## Ca2 Ir4 Sn3 Zn1 in No. 115
hybrid DFT (HSE06) results
average volume per atom: 20.5 Å³/atom

## Cr1 Cs1 O7 P2 in No. 14, for T = 600 K
r²SCAN+U results
κL along a: 1.1 W m-1 K-1
b-direction phonon thermal conductivity kph: 1.1 W m-1 K-1
phonon thermal conductivity parallel to c: 1.3 W m-1 K-1